Calculated properties

| compound | space group | functional | result |
|---|---|---|---|
| CuFeF6 | P21/m, no. 11 | r2SCAN | unit cell volume 196.5 Å³; number of formula units Z 2 |
| cubic perovskite GeTiO3 | - | PBEsol | unit-cell volume 56.61 Å³; number of formula units Z 1 |
| CaIn2Te4 | Cccm, no. 66 | r2SCAN | volume of the unit cell (Z = 4) 976.6 Å³ |
| ZrSi2Ge | I4/mmm, no. 139 | PBEsol | cell volume 130.1 Å³; number of formula units Z 2 |